DFT results

Compound; Symmetry; System; Theory; Remark; Surface electron affinity (EA) [eV]
BaHo2PdO5; P4/mbm; (100) surface, outermost layer Ho, subsurface 2 O, from the bulk band edges; r2SCAN; 4f levels left out; 0.62
BaSrAuAs; F-43m; (331) surface, outermost layer a half layer of Au, subsurface Ba, from the bulk band edges; HSE06; -; 2.30